{"compound": "L12 MnNi₃ (311)", "space_group": "Pm-3m", "system": "6.3 Å thick", "method": "PBEsol", "⟨dNN⟩ [Å]": 2.398, "film thickness measured between the outermost atomic centers [Å]": 5.243, "closest atom–atom distance [Å]": 2.375}
{"compound": "ZrTiO4", "space_group": "C2/m", "system": "(001) surface, 14.4 Å film", "method": "r²SCAN", "⟨dNN⟩ [Å]": 1.928, "film thickness measured between the outermost atomic centers [Å]": 14.56, "closest atom–atom distance [Å]": 1.813}
{"compound": "Ta₂SiP₃", "space_group": "P-4m2", "system": "constrained to the Hf₂SiP₃ lattice", "method": "PBEsol", "⟨dNN⟩ [Å]": 2.598, "average of the 9 shortest interatomic distances from the Ta site [Å]": 2.691}
{"compound": "Ca₂O₂Cl₃ (010)", "space_group": "C2/m", "system": "8.0 Å thick", "method": "r²SCAN", "⟨dNN⟩ [Å]": 2.181, "film thickness measured between the outermost atomic centers [Å]": 6.918, "closest atom–atom distance [Å]": 1.322}
{"compound": "L10 PtMn", "system": "ε_biax = +3% in the (100) plane, all other strains zero", "method": "PBEsol", "⟨dNN⟩ [Å]": 2.739, "minimum distance from Mn to its nearest neighbors [Å]": 2.739, "maximum distance from Mn to its first-shell neighbors [Å]": 2.824}
{"compound": "MnBi₂", "space_group": "Pnnm", "system": "constrained to the MnSb₂ lattice", "method": "PBEsol", "⟨dNN⟩ [Å]": 2.562, "average of the 3 shortest interatomic distances from the Bi site [Å]": 2.571}
{"compound": "PbCd₂Se₃ (010)", "space_group": "C2/c", "system": "6.2 Å thick", "method": "HSE06", "⟨dNN⟩ [Å]": 2.765, "film thickness measured between the outermost atomic centers [Å]": 4.007, "closest atom–atom distance [Å]": 2.685}
{"compound": "AgGaS₂", "space_group": "P3m1", "system": "constrained to the AgAlS₂ lattice", "method": "HSE06", "⟨dNN⟩ [Å]": 2.424, "average of the 6 shortest interatomic distances from the Ga site [Å]": 2.442}
{"compound": "Sr₂PCl", "space_group": "R-3m", "system": "constrained to the Ba₂PCl lattice", "method": "PBEsol", "⟨dNN⟩ [Å]": 3.157, "average of the 6 shortest interatomic distances from the Sr site [Å]": 3.247}
{"compound": "LiAgAlInS₄", "space_group": "I-4", "system": "under +0.75% shear between [001] and [100]", "method": "HSE06", "⟨dNN⟩ [Å]": 2.348, "minimum distance from Li to its nearest neighbors [Å]": 2.437, "maximum distance from Li to its first-shell neighbors [Å]": 2.444}
{"compound": "Nb₃IrPt₂ (101)", "space_group": "P4/mmm", "system": "10.9 Å thick", "method": "r²SCAN", "⟨dNN⟩ [Å]": 2.731, "film thickness measured between the outermost atomic centers [Å]": 9.893, "closest atom–atom distance [Å]": 2.651}
{"compound": "AgTlSe₂", "space_group": "R-3m", "system": "ε_biax = +2.4% in the (11-20) plane, all other strains zero", "method": "PBEsol", "⟨dNN⟩ [Å]": 2.796, "minimum distance from Se to its nearest neighbors [Å]": 2.729, "maximum distance from Se to its first-shell neighbors [Å]": 3.000}